Formula & Symmetry & System & Functional & Remark & Result \\
\hline
CuPr₃Si₂ & Pnma & compare: elements & DFT (LDA) & 4f levels left out & calculated E_g (LDA) 0.00 eV \\
AlHg₂CuTe₄ & Pmn2₁ & V_Te defect, Wyck. 2a, frac. coords. 0 0.14 0.65, most defect-favoring growth limit & r²SCAN+rVV10 with HSE06 band edges & - & E_form at the VBM (q = +2) 1.58 eV; E_form at the VBM (q = 0) 1.34 eV; E_form at the VBM (q = -1) 2.29 eV; E_form at the VBM (q = -2) 2.68 eV \\